Simulation summary

## MnNiIr₂ (space group P4/mmm)
r²SCAN results
hull distance: 40 meV/atom
E_coh: 5.74 eV/atom
Fermi-level density of states: 0.75 per eV per atom
γ_bare: 7.04 mJ/(mol K²)
density: 15.97 g cm⁻³
E_form (SOC): -0.214 eV/atom

## Y₄RuAu₃ (space group P4/mmm)
r²SCAN results
hull distance: 30 meV/atom
E_coh: 4.91 eV/atom
Fermi-level density of states: 0.59 per eV per atom
γ_bare: 11.12 mJ/(mol K²)
density: 9.83 g cm⁻³
E_form (SOC): -0.806 eV/atom

## RbIr(PO4)2 (space group R-3)
r²SCAN results
hull distance: 13 meV/atom
E_coh: 5.00 eV/atom
Fermi-level density of states: 0.20 per eV per atom
γ_bare: 5.8 mJ/(mol K²)
density: 4.48 g cm⁻³
E_form (SOC): -1.903 eV/atom

## Na₂PdIn₈ (space group P4/mmm)
r²SCAN results
hull distance: 29 meV/atom
E_coh: 2.56 eV/atom
Fermi-level density of states: 0.34 per eV per atom
γ_bare: 8.8 mJ/(mol K²)
density: 6.71 g cm⁻³

## Na4Ag (space group I41/a)
r²SCAN results
hull distance: 68 meV/atom
E_coh: 1.39 eV/atom
Fermi-level density of states: 0.37 per eV per atom
γ_bare: 4.40 mJ/(mol K²)
density: 2.06 g cm⁻³

## Ho₅Ir₃ (space group P6₃/mcm)
r²SCAN results
remark: 4f levels left out
hull distance: 47 meV/atom
Fermi-level density of states: 0.54 per eV per atom
γ_bare: 10.24 mJ/(mol K²)
density: 12.86 g cm⁻³
E_form (SOC): -0.894 eV/atom

## ZrMo₃B₂C₂ (space group Amm2)
r²SCAN results
hull distance: 63 meV/atom
E_coh: 6.77 eV/atom
Fermi-level density of states: 0.32 per eV per atom
γ_bare: 5.92 mJ/(mol K²)
density: 8.02 g cm⁻³

## CaMg₃Pt₂ (space group C2/m)
r²SCAN results
hull distance: 77 meV/atom
E_coh: 3.82 eV/atom
Fermi-level density of states: 0.36 per eV per atom
γ_bare: 5.10 mJ/(mol K²)
density: 6.75 g cm⁻³
E_form (SOC): -0.696 eV/atom

## Ca₁₀Pt₇Ge₃ (space group P6₃/mcm)
r²SCAN results
hull distance: 0.0 meV/atom
E_coh: 4.59 eV/atom
Fermi-level density of states: 0.18 per eV per atom
γ_bare: 8.6 mJ/(mol K²)
density: 7.05 g cm⁻³
E_form (SOC): -0.947 eV/atom

## SrCaNi₈Sn₄ (space group I422)
r²SCAN results
hull distance: 10 meV/atom
E_coh: 4.17 eV/atom
Fermi-level density of states: 0.63 per eV per atom
γ_bare: 20.7 mJ/(mol K²)
density: 7.66 g cm⁻³
E_form (SOC): -0.300 eV/atom

## Mg₆In₁₂Ga (space group R-3)
r²SCAN results
hull distance: 70 meV/atom
E_coh: 2.24 eV/atom
Fermi-level density of states: 0.42 per eV per atom
γ_bare: 18.8 mJ/(mol K²)
density: 5.76 g cm⁻³

## Ca₃AlN (space group Pm-3m)
r²SCAN results
hull distance: 78 meV/atom
E_coh: 3.52 eV/atom
Fermi-level density of states: 0.60 per eV per atom
γ_bare: 7.05 mJ/(mol K²)
density: 2.28 g cm⁻³